Zr6PtO in P-1 | DFT (r2SCAN) | shear modulus G: 49.3 GPa | modulus of elasticity in tension: 129 GPa | Poisson's ratio (μ): 0.31 | mass density: 8.13 g/cm³ | bulk modulus of elasticity: 113 GPa | universal anisotropy: 0.88
Sr3Au5 in Cmcm, No. 63 | DFT (r2SCAN) | shear modulus G: 18.4 GPa | modulus of elasticity in tension: 47.8 GPa | Poisson's ratio (μ): 0.30 | mass density: 9.84 g/cm³ | bulk modulus of elasticity: 39.4 GPa | universal anisotropy: 0.32
Hf2MnCo in P4/mmm, No. 123 | DFT (r2SCAN) | shear modulus G: 79.9 GPa | modulus of elasticity in tension: 205 GPa | Poisson's ratio (μ): 0.28 | mass density: 12.5 g/cm³ | bulk modulus of elasticity: 159 GPa | universal anisotropy: 0.33
Na2Sm2Ti3O10 in I4/mmm | DFT (r2SCAN) | shear modulus G: 66.2 GPa | modulus of elasticity in tension: 171 GPa | Poisson's ratio (μ): 0.29 | mass density: 5.26 g/cm³ | bulk modulus of elasticity: 135 GPa | universal anisotropy: 0.83
Y2AlGe3 in Pnma | DFT (r2SCAN) | shear modulus G: 44.8 GPa | modulus of elasticity in tension: 113 GPa | Poisson's ratio (μ): 0.26 | mass density: 5.54 g/cm³ | bulk modulus of elasticity: 77.9 GPa | universal anisotropy: 0.46
D019 yttrium trialuminide | DFT (r2SCAN) | shear modulus G: 45 GPa | modulus of elasticity in tension: 112 GPa
CaNi2P2 in P4/nmm | DFT (r2SCAN) | shear modulus G: 56.0 GPa | modulus of elasticity in tension: 146 GPa | Poisson's ratio (μ): 0.31 | mass density: 5.09 g/cm³ | bulk modulus of elasticity: 125 GPa | universal anisotropy: 0.13
Mo2B2O9 in Pm | DFT (r2SCAN) | shear modulus G: 29 GPa | modulus of elasticity in tension: 65 GPa
La5InSe4 in I4/m, No. 87 | r2SCAN+rVV10 | shear modulus G: 34.5 GPa | modulus of elasticity in tension: 88.2 GPa | Poisson's ratio (μ): 0.28 | mass density: 6.32 g/cm³ | bulk modulus of elasticity: 66.0 GPa | universal anisotropy: 2.2
TiW3Re4 in Im-3m, No. 229 | DFT (r2SCAN) | shear modulus G: 165 GPa | modulus of elasticity in tension: 425 GPa
AgAuIn2O4 in P-6m2 | DFT (r2SCAN) | shear modulus G: 33.3 GPa | modulus of elasticity in tension: 92.2 GPa | Poisson's ratio (μ): 0.38 | mass density: 8.42 g/cm³ | bulk modulus of elasticity: 127 GPa | universal anisotropy: 4.5
W2MnFe3 in P63/mmc | DFT (r2SCAN) | shear modulus G: 128 GPa | modulus of elasticity in tension: 323 GPa | Poisson's ratio (μ): 0.26 | mass density: 13 g/cm³ | bulk modulus of elasticity: 222 GPa | universal anisotropy: 0.34